First-principles data

With HSE06, we obtain for tetragonal francium rubidium hydride Fr₂RbH₃ [I4/mmm] (-1% biaxial strain in the (100) plane) a calculated smallest direct gap of 3.043 eV. Calculations on triclinic yttrium tungsten oxide Y₂W₂O₉ [P1̄] with PBEsol yield a calculated smallest direct gap of 3.011 eV.